- Ba3BiO3Cl3 [Pnma], T = 300 K: r2SCAN+rVV10 ω at 50% κph accumulation 27 cm⁻¹, ω at 90% κph accumulation 104 cm⁻¹
- Ba2MgReN4 [P2_1/m], T = 300 K: r²SCAN ω at 50% κph accumulation 44 cm⁻¹, ω at 90% κph accumulation 114 cm⁻¹
- Dy2SnS5 [Pbam], T = 300 K: r²SCAN ω at 50% κph accumulation 48 cm⁻¹, ω at 90% κph accumulation 145 cm⁻¹
- CrOSe [C2/m], T = 300 K: r²SCAN ω at 50% κph accumulation 63 cm⁻¹, ω at 90% κph accumulation 181 cm⁻¹